We ran r²SCAN on LuO7Si2Y (No. 5) and found that its bulk modulus of elasticity is 149 GPa. When GaNi2PtSc4 (No. 166) is calculated with PBEsol+DMFT, the maximum PM-phase persistent d-shell moment is 0.114 μB, the largest instantaneous d-electron local moment is 1.017 μB and the quasiparticle mass enhancement is 1.171.